Simulation summary

r2SCAN predicts that LaNiRhGa2 (P4/nmm) has a formation energy from the elements of -0.74 eV per atom.

HSE06 predicts that HfAl8 (I4/mmm) has an atomic volume of 16.9 Å³ per atom.

r2SCAN gives the (010) surface of Sc2S3 (scandium sesquisulfide) (Fddd) a surface formation energy of 0.55 J/m2.

HISS predicts that ScAl2CNO (R-3m) has a computed widest band gap in the vicinity of the Fermi level of 1.513 eV and a computed energy gap between occupied and unoccupied states of 1.513 eV.

As measured, TiNi (Pm-3m) has a Young's modulus of 83 GPa (austenite), a Poisson's ratio of 0.33 (austenite, typical value for wire), a C11 of 180 GPa (B2) and a C12 of 150 GPa (B2). As measured, TiNi (phase not stated) has a shear modulus of 27 GPa (parent (austenite) phase). revPBE+D3 gives B2 nickel titanium (Pm-3m) an orientation-averaged shear modulus G of 32.1 GPa, a polycrystalline elastic modulus E of 90.9 GPa, an effective isotropic Poisson ratio of 0.416, an elastic stiffness c11 of 195 GPa, an elastic stiffness c12 of 172 GPa and an elastic stiffness c13 of 172 GPa.

PBEsol predicts that SrZnSSe (R3m) has a me* of 0.15 m₀.

r²SCAN+SOC predicts that NaLi2BiBr6 (R3) has an energy separation of the spin-split valence bands of 120 meV, a spin splitting of the conduction band of 58 meV and a coefficient α of the linear-in-k spin splitting in the conduction band of 0.27 eV Å.

r²SCAN+rVV10 predicts that Cs3Cd2Br5Cl2 (I4/mmm) has an in-plane (ab) hole effective mass of 1.9 m₀.

r2SCAN gives CsSc2ThTe2 (P4mm) a formation energy from the elements of -0.89 eV per atom.

r²SCAN+SOC predicts that holes in Cd(N2H5)2(SO4)2 (P-1) has a thermopower at 600 K for a doping level of 1e+18 cm⁻³ of 758 μV K⁻¹, a thermopower at 600 K for a doping level of 1e+19 cm⁻³ of 560 μV K⁻¹, a thermopower at 600 K for a doping level of 1e+20 cm⁻³ of 362 μV K⁻¹ and a thermopower at 600 K for a doping level of 1e+21 cm⁻³ of 170 μV K⁻¹.

HSE06 gives holes in In7Te10 (R32) a thermopower at 900 K for a doping level of 1e+18 cm⁻³ of 676 μV K⁻¹, a thermopower at 900 K for a doping level of 1e+19 cm⁻³ of 478 μV K⁻¹, a thermopower at 900 K for a doping level of 1e+20 cm⁻³ of 278 μV K⁻¹ and a thermopower at 900 K for a doping level of 1e+21 cm⁻³ of 72 μV K⁻¹.

r²SCAN+rVV10 gives amorphous ITO (Sn:In = 76:24) (remark: a learned potential made the glass) a cv (harmonic, 100 K) of 0.156 J/g·K, a cv (harmonic, 150 K) of 0.232 J/g·K, a cv (harmonic, 200 K) of 0.292 J/g·K, a cv (harmonic, 250 K) of 0.337 J/g·K, a cv (harmonic, 300 K) of 0.369 J/g·K and a cv (harmonic, 400 K) of 0.411 J/g·K.

r2SCAN gives Pd6Ag2S (Fm-3m) a Vzz(Ag) of 0.00 ×10²¹ V/m² and a Vzz(S) of 0.00 ×10²¹ V/m².

r²SCAN+SOC gives ordered Mg0.5Cd0.5O (Cm) an undoped Seebeck coefficient at 900 K in the density-of-states scattering model of -778 μV K⁻¹.

r2SCAN gives Rb2Hg3ZnF12 (R-3m) a computed electronic band gap Eg with SOC included of 0.00 eV.

r2SCAN gives Mg4PdAu5 (P4/mmm) a Pd 4d electron count per atom (filled states) of 9.5, a centre of gravity of the occupied Pd 4d states with respect to the Fermi energy of -2.30 eV, an Au 5d electron count per atom (filled states) of 9.8 and a centre of gravity of the occupied Au 5d states with respect to the Fermi energy of -4.89 eV.

r2SCAN predicts that Ba3Cu2Ga2 (C2/m) has a real part ε1 of the complex permittivity for 633 nm light of -5.0 and an ε2 at 633 nm of 15.

HSE06 gives Ca4SbTe2Cl (I4/mmm) a theoretical density of 3.787 g cm⁻³, a mean NN distance of 3.110 Å, an a-axis lattice constant of 6.269 Å, a cell parameter along the c axis of 12.78 Å and an average bond length from Ca to its 6 closest atoms of 3.155 Å.

PBEsol+SOC predicts that MoW2Ru9 (P-3m1) has a density of states within about 0.4 eV of the Fermi energy of 0.914 states/eV per atom.

r²SCANh gives Bi16HfZr7O40 (Cm) a computed VBM–CBM gap of 2.50 eV.

r²SCAN+rVV10 predicts that C20H16N4O16Yb2 (P-1) has a C45 of -1.8 GPa, a C46 of -3.2 GPa and a C56 of 6.6 GPa.

r²SCAN with HSE06 band edges predicts that a chlorine substitutional on oxygen in SrAu2O4 (I41/a) has an E(0/+1) - E_VBM of 2.36 eV, an E_CBM - E(0/+1) of 0.89 eV, an E(-1/0) - E_VBM of 2.72 eV and an E_CBM - E(-1/0) of 0.54 eV.

HSE06 predicts that CsRbNaIrCl6 (F-43m) has a computed VBM–CBM gap of 3.12 eV.

r2SCAN predicts that BaLaCuSi3 (Fmmm) has a C11 of 161 GPa, a C12 of 42.5 GPa, a C13 of 36.5 GPa, a C22 of 124 GPa, a C23 of 36.9 GPa and a C33 of 153 GPa.

r²SCAN shifted to the HSE06 gap gives TmCd2SbO6 (R3) a refractive index in the long-wavelength limit of 1.97, an optical permittivity ε_opt of 3.87, a refractive index n (λ = 589 nm) of 2.01, a double refraction at long wavelengths of 0.040, a Δn at 589 nm of 0.043 and a Vd of 33.

r2SCAN gives HoTl3(110) (Pm-3m) (terminated by HoTl over 2 Tl) a work function of 3.51 eV.

r2SCAN predicts that NaSnF5 (C2/c) has a hole mass 11° off the bc-plane normal of 6.6 m₀, a b-axis hole effective mass of 11 m₀ and an effective hole mass along a direction tilted 11° from the c axis of 35 m₀.

r2SCAN predicts that HfMg on amorphous Al2O3 (remark: a learned potential made the glass) has a metal work function after separation from the dielectric of 3.38 eV and a work per unit area to separate the interface without relaxation of 2.08 J/m2.

r2SCAN predicts that ZnTiSiO5 (Cc) has a computed VBM–CBM gap of 3.46 eV.

r2SCAN gives CePuO5 (C2/c) a net magnetization of 0.29 μB per atom.

r2SCAN gives La4PdAg3 (Pmm2) (remark: metallic, and in good metals electrons carry most of the heat) a bulk-to-shear modulus ratio of 6.01, a longitudinal speed of sound of 3.02 km s⁻¹, a vt of 1.11 km s⁻¹, an average elastic wave velocity vm of 1.27 km s⁻¹, a Debye temperature TD of 124 K and a minimum lattice thermal conductivity of 0.32 W/(m K).

r²SCAN+U predicts that Ra2U2O7 (Imma) has a net magnetization of 0.00 μB per atom.